Crystal & Symmetry & Theory & Result \\
\hline
In$_5$P$_2$As$_3$ & I$\bar{4}$m2, No. 119 & HSE06 & conventional cell volume 546.7 Å³; number of formula units Z 2 \\
TiW$_6$ & R$\bar{3}$m, No. 166 & HSE12s & unit cell volume (hexagonal axes, 21 atoms) 329.6 Å³ \\
TaSi$_2$C$_3$ & P3m1, No. 156 & HSE06 & cell volume V (Z = 1) 69.48 Å³ \\
MoReS$_4$ & C2/m, No. 12 & PBE+D3(BJ) & unit cell volume (Z = 4) 408.5 Å³ \\
ZnGeI$_4$ & Pm, No. 6 & r2SCAN+D4 & volume of the unit cell (Z = 1) 229.0 Å³; volume per atom 38.17 Å³ \\
Cs$_3$AgF$_4$ & Immm, No. 71 & vdW-DF3-opt2 & unit cell volume (16 atoms) 379.5 Å³; volume per atom 23.72 Å³ \\
Sr$_2$SiS$_4$ & Ama2, No. 40 & r²SCAN & volume of the conventional unit cell (28 atoms) 710.8 Å³; volume per atom 25.39 Å³ \\
1T-titanium(IV) telluride & - & MS2 & unit cell volume (Z = 1) 79.92 Å³; volume per atom 26.64 Å³ \\
LiNi$_2$Si & Fm$\bar{3}$m, No. 225 & r2SCAN+rVV10 & unit cell volume 164.6 Å³; number of formula units Z 4; volume per atom 10.29 Å³ \\
Ge$_3$Si$_7$ & R3m, No. 160 & PET-OMAD-S (machine-learned potential) & unit-cell volume (hexagonal axes, 30 atoms) 622.3 Å³ \\
RhCd$_3$Cu$_4$ & I4/mmm, No. 139 & HISS & unit cell volume 243.6 Å³; number of atoms in the cell 16 \\
Ca3Pt4Zn & I4/mmm & HSE12s & unit cell volume (16 atoms) 301.7 Å³; volume per atom 18.86 Å³ \\
In3SbTe2 & Immm & PET-OMat-S (machine-learned potential) & cell volume 364.5 Å³; number of atoms in the cell 12 \\
Na$_3$SbTe$_4$ & I$\bar{4}$3m, No. 217 & r2SCAN+rVV10 & unit-cell volume (16 atoms) 508.6 Å³; volume per atom 31.79 Å³ \\
Co$_6$InN$_3$ & Cmmm, No. 65 & r²SCAN & unit cell volume (Z = 4) 694.0 Å³; volume per atom 17.35 Å³ \\
Nb3As4 & C2/m & r2SCAN+rVV10 & volume of the unit cell 494.2 Å³; number of formula units Z 4 \\
Li$_7$Mg$_4$Cu$_7$Sb$_2$ & P$\bar{3}$m1, No. 164 & r²SCAN & unit cell volume (20 atoms) 325.8 Å³; volume per atom 16.29 Å³ \\
Pd$_5$ZnSe & P4/mmm, No. 123 & AM05 & volume of the conventional unit cell 106.3 Å³; number of formula units Z 1; volume per atom 15.19 Å³ \\
Ru2AgGe & P1 & r²SCAN & cell volume 1197 Å³; number of formula units Z 20 \\
CaMgAgGa & F$\bar{4}$3m, No. 216 & r²SCAN & volume of the unit cell (16 atoms) 338.9 Å³ \\
CsTlPdSe2 & Imm2 & HSE06 & cell volume V (10 atoms) 314.0 Å³; volume per atom 31.40 Å³ \\
cubic gallium(III) arsenide & - & r²SCAN & unit-cell volume 182.3 Å³; number of atoms in the cell 8 \\
La$_2$WN$_4$ & Fddd, No. 70 & LDA & volume of the conventional unit cell (56 atoms) 914.3 Å³ \\
BaMgO$_2$ & P4/mmm, No. 123 & OFR2 & unit cell volume (Z = 1) 65.43 Å³ \\
Ca2HgGa2O6 & R-3m & MACE-MPA-0 (machine-learned potential) & volume of the unit cell (hexagonal axes) 558.2 Å³; number of formula units Z 3; volume per atom 16.92 Å³ \\
gamma-SeO2 & Pmc21 & HSE06+D3(BJ) & unit-cell volume (Z = 8) 335.9 Å³; volume per atom 13.99 Å³ \\
RuSi$_4$P$_4$ & P1, No. 1 & HSE06 & cell volume V 149.7 Å³; number of atoms in the cell 9; volume per atom 16.63 Å³ \\
CuPt-ordered GaAlAs$_2$ & - & PBE & unit-cell volume (hexagonal axes) 283.3 Å³; number of atoms in the cell 12 \\
AgCd2GaS4 & Pmn21 & revPBE & volume of the conventional unit cell 397.6 Å³; number of atoms in the cell 16; volume per atom 24.85 Å³ \\
caesium niobate (CsNbO$_3$) & R3m, No. 160 & r²SCAN & cell volume V (hexagonal axes, Z = 3) 230.8 Å³ \\
Mg$_2$PtPd$_3$ & Cmmm, No. 65 & r²SCAN & cell volume (12 atoms) 185.1 Å³; volume per atom 15.42 Å³ \\
L12 Ni$_3$Sn & - & r2SCAN+rVV10 & unit cell volume (4 atoms) 49.63 Å³; volume per atom 12.41 Å³ \\